WC run on Rh2IrMg6 in P-3m1 finished: density of states within about 0.2 eV of the Fermi level = 0.324 states/eV per atom
DFT-r2SCAN run on ZrU2Li2S6 in C2/m finished: volume = 22.5 Å³/atom
r2SCAN+rVV10 with HSE06 band edges run on cubic BaZrO3(110)/cubic CdS(110) heterojunction finished: valence offset (film less substrate) = -1.24 eV, conduction offset (film less substrate) = 1.33 eV
DFT-r2SCAN run on jalpaite (CuAg3S2) finished: field gradient Vzz (Cu) = -7.98 ×10²¹ V/m², field gradient's asymmetry (Cu) = 0.09, quadrupole coupling size (Cu) = 42.4 MHz, highest NQR line (Cu) = 21.2 MHz, field gradient Vzz (S) = -4.00 ×10²¹ V/m², field gradient's asymmetry (S) = 0.61
r2SCAN+rVV10 run on Ra2SbI in R-3m finished: mean Bader basin volume (Ra) = 36.9 Å³, mean Bader basin volume (Sb) = 62.8 Å³, mean Bader basin volume (I) = 60.4 Å³
MVS run on beta1-AlCu3 finished: density of states within about 0.2 eV of the Fermi level = 0.253 states/eV per atom, mean Fermi velocity = 12.36 10⁵ m/s
r2SCAN+rVV10 run on InScMnTe3 in Cmcm finished: magnetic moment = 0.00 μB/atom
DFT-r2SCAN run on PuKRb2O5 in Immm finished: volume = 19.2 Å³/atom
DFT-r2SCAN run on SnGa5In4 in P4/nmm finished: unscreened plasma energy of free electrons = 5.74 eV, least unscreened plasma energy over polarisations = 5.69 eV, lowest plasmon = 12.50 eV, plasmonic quality −ε1/ε2 at 633 nm = 1.3, sunlight absorbed by an opaque piece = 18 %, daylight through a 10 nm film = 13 %
DFT-r2SCAN run on Mn2LaB2 in I4/mmm finished: magnetic moment = 0.89 μB/atom
DFT-r2SCAN run on ordered Ba0.2Sr0.3Ca0.5 in C2/c finished: volume = 52.2 Å³/atom
DFT-r2SCAN run on Ni10HfLa in Pmmm finished: calculated band gap with spin-orbit coupling = 0.00 eV